## BePb3S2Se2 (R3m)
HSE results
remark: doubtful: it includes the strain energy of another functional's geometry
E_form: -0.4 eV per atom

## IrAuS2 (C2/c)
r²SCAN results
occupation n_5d per Au atom: 9.6
DOS-weighted average of E − E_VBM over occupied Au 5d states: -3.49 eV
occupation n_5d per Ir atom: 7.6
DOS-weighted average of E − E_VBM over occupied Ir 5d states: -2.95 eV
occupation n_3p per S atom: 4.4
DOS-weighted average of E − E_VBM over occupied S 3p states: -4.67 eV

## Bi4Ba8O3 (I4/mmm)
r²SCAN+rVV10 results
Ba 5d contribution to N(E_F) in states per eV per Ba atom: 0.24
Bi 6s contribution to N(E_F) in states per eV per Bi atom: 0.004
Bi 6p contribution to N(E_F) in states per eV per Bi atom: 1.79
O 2p contribution to N(E_F) in states per eV per O atom: 0.18

## PrCo(CN)6 (P63/mmc)
r²SCAN shifted to the HSE06 gap results
remark: 4f levels left out
lowest photon energy with direct absorption coefficient α_dir ≥ 1 μm⁻¹: 6.30 eV
calculated energy difference ΔE (absorption onset minus band gap): 0.31 eV
lowest photon energy with direct absorption coefficient α_dir ≥ 10 μm⁻¹: 6.37 eV
absorption coefficient at 589 nm from direct transitions: 0.00 per μm
theoretical maximum power conversion efficiency of a 0.5 μm thick solar cell from direct absorption: 0.0 %

## BaEu2V2O8 (R-3m)
HSE results
calculated E_gap: 1.8 eV

## Sc3GeN (Cmcm)
r²SCAN results
elastic stiffness constant C44: 92.1 GPa
elastic stiffness constant C55: 92.6 GPa
elastic stiffness constant C66: 85.4 GPa

## Ta4Sr5O15 (P-3c1), (0001) face
r²SCAN results
surface energy γ: 0.8 J m-2

## Ba3As14 (P2_1/c), (011) face, top layer As, then a half-occupied layer of As, Ba, As, As and 2 As
r²SCAN+rVV10 results
offset of occupied surface levels above the VB edge: 0.21 eV
average surface stress (f_xx + f_yy)/2 (positive in tension): 0.3 N/m